[r²SCAN+rVV10] Cs2HfSe3 (Cmcm): energy above hull = 0.0 meV/atom, cohesive energy = 4.35 eV/atom, density = 5.18 g/cm³, formation energy with spin-orbit coupling = -1.623 eV/atom
[DFT (r2SCAN)] Zr3Pd2PtZn3 (P-62m): field gradient Vzz (Zr) = -2.19 ×10²¹ V/m², field gradient's asymmetry (Zr) = 0.94, quadrupole coupling size (Zr) = 9.31 MHz, highest NQR line (Zr) = 2.49 MHz, field gradient Vzz (Pd) = 13.0 ×10²¹ V/m², field gradient's asymmetry (Pd) = 0.00